crystal  space group  method  result
LaTiTaO6  P321  DD-r2SCANH with spin-orbit coupling  computed band gap 5.22 eV
Bi₃NaCs₂  P6₃/mmc  r2SCAN+rVV10  crystallographic density Dx 6.49 g cm⁻³; cohesive energy (E_coh) 2.20 eV atom⁻¹